Compound & Space group & Functional & Result \\
\hline
In3GaSb4 & P-4m2 & DFT (PBEsol) & unit cell volume 264.8 Å³; number of atoms in the cell 8 \\
monoclinic Pt2Se3Te & C2/m, monoclinic & rev-vdW-DF2 & volume of the unit cell 519.4 Å³; number of formula units Z 4; volume per atom 21.64 Å³ \\
tetragonal LaS4Tl & P4/nbm, tetragonal & r2SCAN meta-GGA & unit-cell volume 306.1 Å³; number of formula units Z 2 \\
tetragonal CaFeNP & P4/nmm, tetragonal & r2SCAN meta-GGA & volume of the conventional unit cell (8 atoms) 106.5 Å³; volume per atom 13.32 Å³ \\
RuW2N3 & Cm & SevenNet-0 (machine-learned potential) & volume of the unit cell (Z = 2) 133.8 Å³ \\
tetragonal Al3CuP2Se2 & P-4m2, tetragonal & r2SCAN+rVV10 & unit-cell volume 167.1 Å³; number of formula units Z 1; volume per atom 20.89 Å³ \\
rhombohedral Bi3CsTl4 & R-3m, rhombohedral & r2SCAN meta-GGA & unit cell volume (hexagonal axes, 48 atoms) 1819 Å³ \\
monoclinic Ni3PtSi4 & Pm, monoclinic & SevenNet-l3i5 (machine-learned potential) & unit cell volume 103.5 Å³; number of formula units Z 1 \\
monoclinic AlNbO4 & C2/m, monoclinic & DFT (PBE) & volume of the unit cell 290.5 Å³; number of atoms in the cell 24 \\
Pb4CdS3Se2 & R3m & r2SCAN meta-GGA & volume of the conventional unit cell (hexagonal axes) 791.0 Å³; number of formula units Z 3; volume per atom 26.37 Å³ \\
orthorhombic H2NaP & Cmcm, orthorhombic & r2SCAN meta-GGA & unit cell volume 290.7 Å³; number of atoms in the cell 16 \\
Pb2SnZr3O9 & P4/mmm & r2SCAN meta-GGA & unit cell volume (15 atoms) 215.6 Å³; volume per atom 14.37 Å³ \\
YSi2 & P6/mmm & DFT (PBEsol) & cell volume V (Z = 1) 55.83 Å³ \\
trigonal Al2Ga5InSe8 & P3m1, trigonal & DFT-LDA & unit-cell volume 385.3 Å³; number of atoms in the cell 16 \\
tetragonal PdTi5 & P4/mmm, tetragonal & r2SCAN meta-GGA & cell volume (Z = 1) 100.3 Å³ \\
LuCuSn & P63mc & r2SCAN meta-GGA & unit cell volume 122.4 Å³; number of formula units Z 2 \\
rhombohedral CoPd6Pt & R-3m, rhombohedral & DFT (PBEsol) & unit cell volume (hexagonal axes) 344.6 Å³; number of atoms in the cell 24 \\
A15 AuTa3 & Pm-3n, cubic & r2SCAN meta-GGA & unit cell volume 141.7 Å³; number of atoms in the cell 8 \\
CsCl-type RuTi & - & DFT (PBEsol) & cell volume (2 atoms) 28.27 Å³ \\
bcc Sn & - & r2SCAN meta-GGA & cell volume 53.74 Å³; number of atoms in the cell 2; volume per atom 26.87 Å³ \\
orthorhombic Al4O10SiSn & Amm2, orthorhombic & DFT (PBEsol) & volume of the unit cell (32 atoms) 325.2 Å³ \\
CaMg3Ge8 & R-3m & r2SCAN meta-GGA & unit-cell volume (hexagonal axes) 776.5 Å³; number of atoms in the cell 36 \\
rhombohedral Pd & R-3m, rhombohedral & AM05 & unit cell volume (hexagonal axes, 9 atoms) 130.1 Å³ \\
trigonal CdMnTe2 & P-3m1, trigonal & DFT (PBE) & conventional cell volume (4 atoms) 107.3 Å³ \\
rhombohedral KPb3 & R-3m, rhombohedral & WC & cell volume V (hexagonal axes) 1153 Å³; number of atoms in the cell 36; volume per atom 32.02 Å³ \\
rhombohedral CGe2Si & R3m, rhombohedral & HSE06 hybrid DFT & unit cell volume (hexagonal axes, 24 atoms) 385.4 Å³ \\
monoclinic Cl4MnRb & P2/c, monoclinic & r2SCAN+U & cell volume V (12 atoms) 357.7 Å³; volume per atom 29.81 Å³ \\
hexagonal BaBrHSe & P63mc, hexagonal & revTPSS & unit cell volume 247.3 Å³; number of atoms in the cell 8 \\
tetragonal Al2Ga2Sm & I4/mmm, tetragonal & r2SCAN meta-GGA & conventional cell volume 192.5 Å³; number of atoms in the cell 10; volume per atom 19.25 Å³ \\
trigonal MnPtTe2 & P-3m1, trigonal & DFT (PBE) & volume of the unit cell (4 atoms) 89.18 Å³; volume per atom 22.29 Å³ \\
orthorhombic BaN4WZr & Pnma, orthorhombic & r2SCAN meta-GGA & unit-cell volume 489.2 Å³; number of formula units Z 4 \\
cubic Ru4Sn13Sr3 & Pm-3n, cubic & r2SCAN meta-GGA & cell volume V (Z = 2) 972.8 Å³ \\